According to DFT-r2SCAN, Ca3PdIn3Si2 (P-62m) has a resistivity–mean free path product along the worst axis of 32.7 ×10⁻¹⁶ Ω m².